First-principles data

r2SCAN predicts that monoclinic Ag₃In₂(PO₄)₃ [C2/c] has a nearest-neighbour bond length d(P–O) of 1.51 Å, a nearest-neighbour bond length d(In–O) of 2.11 Å and a nearest-neighbour bond length d(Ag–O) of 2.40 Å. r2SCAN predicts that Ac2PH2Br [P-3m1] has a nearest-neighbour bond length d(Ac–H) of 2.50 Å, a nearest-neighbour bond length d(Ac–P) of 3.10 Å and a nearest-neighbour bond length d(H–Br) of 3.22 Å. r2SCAN predicts that trigonal intermetallic Rh₂Pd [P3̄m1] has a shortest Rh–Rh bond length of 2.64 Å and a shortest Pd–Pd bond length of 2.71 Å. r2SCAN predicts that monoclinic Ca₅As₄P₄ [C2/m] has a shortest P–P bond length of 2.15 Å, a nearest-neighbour bond length d(As–P) of 2.29 Å, a nearest-neighbour bond length d(Ca–As) of 2.95 Å and a nearest-neighbour bond length d(Ca–P) of 2.95 Å. r²SCAN+rVV10 gives monoclinic potassium thulium yttrium sulfide K₃TmY₂S₆ [C2/m] a nearest-neighbour bond length d(Tm–S) of 2.72 Å, a nearest-neighbour bond length d(Y–S) of 2.75 Å and a nearest-neighbour bond length d(K–S) of 3.15 Å. r2SCAN gives AcAgHg [P-6m2] a nearest-neighbour bond length d(Ag–Hg) of 2.86 Å and a nearest-neighbour bond length d(Ac–Ag) of 3.47 Å. r2SCAN predicts that orthorhombic intermetallic YMgGa₃ [Cmcm] has a shortest Ga–Ga bond length of 2.40 Å, a nearest-neighbour bond length d(Mg–Ga) of 2.71 Å and a nearest-neighbour bond length d(Y–Ga) of 3.16 Å. r2SCAN gives rhombohedral rubidium potassium hydride Rb₃K₅H₈ [R3̄m] a nearest-neighbour bond length d(K–H) of 2.85 Å and a nearest-neighbour bond length d(Rb–H) of 2.95 Å. r²SCAN+rVV10 gives hexagonal KLuPo₂ [P6₃/mmc] a nearest-neighbour bond length d(Lu–Po) of 3.12 Å and a nearest-neighbour bond length d(K–Po) of 3.55 Å. r2SCAN gives orthorhombic intermetallic BaMgIn [Pnma] a nearest-neighbour bond length d(Mg–In) of 3.06 Å and a nearest-neighbour bond length d(Ba–Mg) of 3.61 Å. r2SCAN predicts that monoclinic intermetallic Sr₂Ca₃Pt₄ [P2₁/c] has a shortest Pt–Pt bond length of 2.71 Å, a nearest-neighbour bond length d(Ca–Pt) of 2.92 Å and a nearest-neighbour bond length d(Sr–Pt) of 3.17 Å. r2SCAN gives hexagonal intermetallic HfPdSn [P6₃mc] a nearest-neighbour bond length d(Pd–Sn) of 2.69 Å and a nearest-neighbour bond length d(Hf–Pd) of 2.78 Å. r2SCAN gives monoclinic terbium iron boride Tb₄Fe₃B₆ [C2/m] a shortest B–B bond length of 1.77 Å, a nearest-neighbour bond length d(Fe–B) of 2.15 Å, a shortest Fe–Fe bond length of 2.48 Å and a nearest-neighbour bond length d(Tb–B) of 2.64 Å. r²SCAN+rVV10 predicts that monoclinic BaSiSe₃ [C2/m] has a nearest-neighbour bond length d(Si–Se) of 2.22 Å and a nearest-neighbour bond length d(Ba–Se) of 3.34 Å. r2SCAN gives hexagonal intermetallic YAl₂ [P6₃/mmc] a shortest Al–Al bond length of 2.70 Å and a nearest-neighbour bond length d(Y–Al) of 3.23 Å. r2SCAN predicts that monoclinic sodium strontium mercury fluoride Na₂SrHgF₈ [P2/m] has a nearest-neighbour bond length d(Hg–F) of 2.09 Å, a nearest-neighbour bond length d(Na–F) of 2.33 Å and a nearest-neighbour bond length d(Sr–F) of 2.42 Å. r2SCAN gives monoclinic intermetallic NiCu₂Ga₈ [C2/m] a nearest-neighbour bond length d(Ni–Ga) of 2.40 Å and a nearest-neighbour bond length d(Cu–Ga) of 2.52 Å. r²SCAN+rVV10 predicts that Ta2PtTe6 [C2/m] has a nearest-neighbour bond length d(Pt–Te) of 2.67 Å and a nearest-neighbour bond length d(Ta–Te) of 2.77 Å. r2SCAN gives orthorhombic lithium copper zinc fluoride Li₂CuZnF₈ [Cmmm] a nearest-neighbour bond length d(Cu–F) of 1.82 Å, a nearest-neighbour bond length d(Zn–F) of 1.86 Å and a nearest-neighbour bond length d(Li–F) of 1.96 Å. r2SCAN gives tetragonal intermetallic Pd₂PtAu₉ [P4/mmm] a shortest Au–Au bond length of 2.87 Å, a nearest-neighbour bond length d(Pd–Au) of 2.87 Å and a nearest-neighbour bond length d(Pt–Au) of 2.88 Å. r2SCAN predicts that Ce3Pm4YN8 [R-3m] has a nearest-neighbour bond length d(Ce–N) of 2.50 Å, a nearest-neighbour bond length d(Y–N) of 2.50 Å and a nearest-neighbour bond length d(Pm–N) of 2.55 Å. r2SCAN gives Nb6CoRu [Pm-3] a shortest Nb–Nb bond length of 2.55 Å, a nearest-neighbour bond length d(Nb–Co) of 2.86 Å and a nearest-neighbour bond length d(Nb–Ru) of 2.86 Å. r²SCAN+U predicts that monoclinic VP₂O₇ [P2₁/c] has a nearest-neighbour bond length d(P–O) of 1.50 Å and a nearest-neighbour bond length d(V–O) of 1.84 Å. r²SCAN+rVV10 gives monoclinic rhodium tin sulfide RhSnS₄ [P2/m] a nearest-neighbour bond length d(Rh–S) of 2.34 Å and a nearest-neighbour bond length d(Sn–S) of 2.53 Å. r²SCAN+U predicts that orthorhombic Sr₂Pb₂CuFeO₆ [Pmc2₁] has a nearest-neighbour bond length d(Cu–O) of 1.84 Å, a nearest-neighbour bond length d(Fe–O) of 1.94 Å, a nearest-neighbour bond length d(Pb–O) of 2.16 Å and a nearest-neighbour bond length d(Sr–O) of 2.61 Å. r²SCAN+rVV10 predicts that Cs4ZnBi2 [C2221] has a nearest-neighbour bond length d(Zn–Bi) of 2.55 Å, a nearest-neighbour bond length d(Cs–Bi) of 3.82 Å and a nearest-neighbour bond length d(Cs–Zn) of 3.82 Å. r2SCAN predicts that monoclinic barium gold germanide Ba₂Au₂Ge [C2/m] has a nearest-neighbour bond length d(Au–Ge) of 2.57 Å and a nearest-neighbour bond length d(Ba–Au) of 3.34 Å. r²SCAN+U predicts that monoclinic MnFe₇(PO₄)₈ [Pm] has a nearest-neighbour bond length d(P–O) of 1.51 Å, a nearest-neighbour bond length d(Mn–O) of 1.86 Å and a nearest-neighbour bond length d(Fe–O) of 1.92 Å. r²SCAN+rVV10 gives rhombohedral C₆H₁₈B₃Cl₆N₃Si₃ [R3c] a nearest-neighbour bond length d(N–H) of 1.01 Å, a nearest-neighbour bond length d(H–C) of 1.09 Å, a nearest-neighbour bond length d(N–B) of 1.43 Å, a nearest-neighbour bond length d(Si–C) of 1.84 Å and a nearest-neighbour bond length d(Si–Cl) of 2.07 Å. r2SCAN gives rhombohedral intermetallic YSc₂Fe₉ [R3̄m] a shortest Fe–Fe bond length of 2.46 Å, a nearest-neighbour bond length d(Sc–Fe) of 2.91 Å and a nearest-neighbour bond length d(Y–Fe) of 2.92 Å. r²SCAN+rVV10 gives orthorhombic rubidium sodium lithium telluride Rb₂NaLiTe₂ [Ibam] a nearest-neighbour bond length d(Li–Te) of 2.92 Å, a nearest-neighbour bond length d(Na–Te) of 3.08 Å and a nearest-neighbour bond length d(Rb–Te) of 3.65 Å. r²SCAN+rVV10 predicts that monoclinic K₂ZrBr₄Cl₂ [C2/m] has a nearest-neighbour bond length d(Zr–Cl) of 2.46 Å, a nearest-neighbour bond length d(Zr–Br) of 2.63 Å and a nearest-neighbour bond length d(K–Cl) of 3.14 Å.